DFT results

[r2SCAN+U+rVV10] C₈H₁₆Mn₃N₆O₁₆ (P1̄, triclinic): unit-cell volume = 474.8 Å³, number of atoms in the cell = 49
[r²SCAN] IrPd (P4/mmm, tetragonal): volume of the conventional unit cell = 29.06 Å³, number of formula units Z = 1
[PW91] tungsten mononitride (WN) (P6₃mc, hexagonal): unit cell volume = 47.57 Å³, number of formula units Z = 2
[TM] TiNbRh6In4 (I4/mmm): cell volume V (24 atoms) = 387.9 Å³
[r²SCAN] LiNpClF₄ (C2/m, monoclinic): unit cell volume = 478.2 Å³, number of formula units Z = 4
[r2SCAN+rVV10] Sc₃Si₄Bi₃ (Pmmm, orthorhombic): unit cell volume (10 atoms) = 212.8 Å³, volume per atom = 21.28 Å³
[PET-OMAD-S (machine-learned potential)] Hg₄BeSTe₄ (Cm, monoclinic): cell volume V (Z = 2) = 602.4 Å³
[GGA-PBE] CrFeO3 (R3c): cell volume V (hexagonal axes) = 296.9 Å³, number of formula units Z = 6
[GGA-PBEsol] CoAl₇ (P6̄m2, hexagonal): unit cell volume (Z = 1) = 121.4 Å³
[HSE] NbW₂Al (Immm, orthorhombic): unit cell volume = 127.5 Å³, number of formula units Z = 2
[r2SCAN+rVV10] CrCl₂F (C2/m, monoclinic): unit cell volume = 321.9 Å³, number of formula units Z = 4
[r²SCAN] V2RhPd3 (Pmm2): cell volume V = 85.02 Å³, number of formula units Z = 1
[LDA] RhMn (P4/mmm, tetragonal) (remark: not the ground state): unit cell volume (2 atoms) = 23.67 Å³, volume per atom = 11.84 Å³
[GGA-PBEsol] Ag₃CuAl₄Te₈ (P4̄, tetragonal): volume of the unit cell = 466.2 Å³, number of formula units Z = 1
[rev-vdW-DF2] Pb₂SeBr₂ (R3̄m, rhombohedral): unit cell volume (hexagonal axes) = 492.4 Å³, number of formula units Z = 3
[r2SCAN+rVV10] Tl₂CdGeSe₄ (I4̄2m, tetragonal): unit-cell volume (16 atoms) = 430.9 Å³
[GGA-PBEsol] CaBiAsO₆ (P312, trigonal): cell volume V (Z = 1) = 118.4 Å³
[HSEsol] Ba₆SbB₃S₁₂ (P2₁/c, monoclinic): unit cell volume (Z = 4) = 2189 Å³
[r²SCAN] La₂Rh₃PtAs₄ (P4̄m2, tetragonal): cell volume (Z = 1) = 188.6 Å³, volume per atom = 18.86 Å³
[r2SCAN-L] scandium monosilicide (ScSi) (Pnma, orthorhombic): conventional cell volume = 143.3 Å³, number of formula units Z = 4, volume per atom = 17.92 Å³
[GGA-PBEsol] K₂ZrTaO₆ (Fm3̄m, cubic): unit cell volume = 542.1 Å³, number of atoms in the cell = 40
[r2SCAN+rVV10] K₃Ce₂ScS₆ (C2/m, monoclinic): unit-cell volume (Z = 2) = 629.3 Å³
[r²SCAN] Ba₃Sb₂O₃ (R3̄, rhombohedral): unit cell volume (hexagonal axes, Z = 6) = 1534 Å³
[r2SCAN+rVV10] Rb₂Cd₃SnBi₄ (P4̄m2, tetragonal): unit cell volume (Z = 1) = 340.8 Å³